NdCoGe [P4/nmm]
functional: r2SCAN
energy above the convex hull: 26 meV per atom
electronic DOS g(EF): 0.37 per eV per atom
bare Sommerfeld coefficient: 2.64 mJ/(mol K²)
mass density: 7.58 g cm⁻³
total magnetization excluding 4f moments: 0.00 μB per formula unit

Mo₆Mn₆P₇ [P6̄, no. 174]
functional: r2SCAN
energy above the convex hull: 0.0 meV per atom
cohesive energy: 4.61 eV/atom
electronic DOS g(EF): 0.39 per eV per atom
bare Sommerfeld coefficient: 17.5 mJ/(mol K²)
mass density: 7.15 g cm⁻³

V₁₀Ge₆N [P3̄1m, no. 162]
functional: r2SCAN
energy above the convex hull: 0.0 meV per atom
cohesive energy: 4.95 eV/atom
electronic DOS g(EF): 0.68 per eV per atom
bare Sommerfeld coefficient: 27.4 mJ/(mol K²)
mass density: 7.04 g cm⁻³

FeNi₂Pd₅ [Pbam, no. 55]
functional: r2SCAN
energy above the convex hull: 44 meV per atom
cohesive energy: 4.37 eV/atom
electronic DOS g(EF): 0.62 per eV per atom
bare Sommerfeld coefficient: 11.76 mJ/(mol K²)
mass density: 10.72 g cm⁻³

ZnSn₄Sb₅ [R3m, no. 160]
functional: r²SCAN+rVV10
energy above the convex hull: 129 meV per atom
cohesive energy: 2.86 eV/atom
electronic DOS g(EF): 0.26 per eV per atom
bare Sommerfeld coefficient: 6.2 mJ/(mol K²)
mass density: 5.47 g cm⁻³
DFT+SOC formation energy: 0.089 eV/atom

MgS (magnesium sulphide) [P6₃mc, no. 186], starting from the P63mc structure
functional: r2SCAN
298.15 K entropy: 50.02 J/(mol K)
experiment: MgS (cubic, Fm-3m): standard entropy 50.3 J/(mol K) (298 K)

amorphous Sn57In20Ga14Zn9 oxide
functional: r²SCAN+rVV10
remark: a learned potential made the glass
phonon entropy Sph (T = 300 K): 2.42 k_B per atom
vibrational zero-point energy: 67.0 meV per atom

Mg₂CuAu₄In [R3̄m, no. 166]
functional: r2SCAN
energy above the convex hull: 32 meV per atom
cohesive energy: 3.30 eV/atom
electronic DOS g(EF): 0.25 per eV per atom
bare Sommerfeld coefficient: 4.80 mJ/(mol K²)
mass density: 12.24 g cm⁻³
DFT+SOC formation energy: -0.377 eV/atom

Ti₄CP₂ [Pbam, no. 55]
functional: r2SCAN
energy above the convex hull: 56 meV per atom
cohesive energy: 5.88 eV/atom
electronic DOS g(EF): 0.71 per eV per atom
bare Sommerfeld coefficient: 11.76 mJ/(mol K²)
mass density: 4.40 g cm⁻³

double perovskite lanthanum cobalt manganite (La2CoMnO6) [P2₁/c, no. 14]
functional: r²SCAN+U
lattice vibrational entropy at 50 K: 14 J/(mol K)
lattice vibrational entropy at 100 K: 52 J/(mol K)
lattice vibrational entropy at 200 K: 138 J/(mol K)
lattice vibrational entropy at 298 K: 211 J/(mol K)
lattice vibrational entropy at 600 K: 366 J/(mol K)
lattice vibrational entropy at 1000 K: 488 J/(mol K)

Zr₆FeNi [Fmmm, no. 69]
functional: PBEsol+DMFT
electronic specific-heat coefficient γ: 25.984 mJ/(mol K²)

LiNiPt2 [Cmmm]
functional: r2SCAN
energy above the convex hull: 22 meV per atom
cohesive energy: 4.79 eV/atom
electronic DOS g(EF): 0.55 per eV per atom
bare Sommerfeld coefficient: 5.16 mJ/(mol K²)
mass density: 14.59 g cm⁻³
DFT+SOC formation energy: -0.374 eV/atom